BaMgBiF (P4/nmm), holes by r²SCAN+SOC (remark: The undoped crystal's own electrons and holes change the coefficient by 10 μV/K or more up to 10¹⁸ per cm³ at 900 K, and the second set's often at heavier doping and lower temperature too. Those values hang on the gap, and on giving electrons and holes the same relaxation time. r2SCAN usually makes a gap too narrow. HSE06 gives these bands a gap of 0.90 eV) -> Seebeck coefficient at 600 K (doping 1e+18 per cm³) 530 μV/K, Seebeck coefficient at 600 K (doping 1e+19 per cm³) 333 μV/K, Seebeck coefficient at 600 K (doping 1e+20 per cm³) 148 μV/K, Seebeck coefficient at 600 K (doping 1e+21 per cm³) 69 μV/K
LaAg₂Si₂ (Fmmm) by LDA -> density of states within about 0.4 eV of the Fermi level 0.265 states/eV per atom